Crystal & Space group & Method & Remark & Result \\
\hline
AuZn & Pnma & MACE-MPA-0 (machine-learned potential) & - & lowest ω$_{opt}$(Γ) (< 0 if imaginary) 40.50 cm^-1 \\
SnInTmCl$_{6}$ & P312, No. 149 & r2SCAN+rVV10 & - & E(VB) − E(VB−1) 0.89 eV \\
FeBiSbO$_{6}$ & P312, No. 149 & r2SCAN+U & - & wavelength at the reflectance minimum 700 nm; reflectance at the dip 11 % \\
Bi$_{2}$SmO$_{4}$Br & P4/mmm, No. 123 & r2SCAN shifted to the HSE06 gap & - & refractive index in the long-wavelength limit 2.28; ε$_{∞}$ 5.19; refractive index at 589 nm 2.38; long-wavelength Δn 0.114; birefringence value (Δn) at λ = 589 nm 0.123; direct absorption onset at α = 1 μm⁻¹ 3.08 eV \\
HfMnRu2 & P4/mmm & r2SCAN meta-GGA & - & magnetic polarization J 0.65 T; spin polarisation at the Fermi level 53 % \\
ordered Sc$_{3}$SbTe$_{1.5}$Se$_{0.5}$ & C2/m, No. 12 & r2SCAN meta-GGA & - & ħω_p (intraband, unscreened) 2.62 eV; lowest of the three principal unscreened plasma energies 2.03 eV; lowest plasmon excitation energy 16.37 eV; solar absorptivity of the opaque material 59 %; fraction of daylight transmitted by a 10-nm-thick film 48 %; hyperbolic bandwidth 0.00 eV \\
Pd$_{6}$Co$_{2}$Fe & C2/m, No. 12 & r2SCAN meta-GGA & metallic, and in good metals electrons carry most of the heat & B/G 2.90; longitudinal sound velocity 4.89 km s⁻¹; speed of sound (transverse waves) 2.38 km s⁻¹; average acoustic velocity 2.67 km s⁻¹; Θ$_{D}$ 330 K; minimum lattice thermal conductivity 0.93 W/m-K \\
TaWS2Se2 & P3m1 & HSE06+D3(BJ) & - & atomic volume 18.6 Å³/atom \\